First-principles data

crystal & space group & method & result \\
\hline
ScGaN$_{2}$ & P1 & PET-OMAD-S (machine-learned potential) & volume of the conventional unit cell 153.1 Å³; number of formula units Z 3 \\
BiAsSe$_{2}$Te & R3m & PET-MAD-S 1.6+D3(BJ) (machine-learned potential) & volume of the conventional unit cell (hexagonal axes) 411.9 Å³; number of formula units Z 3 \\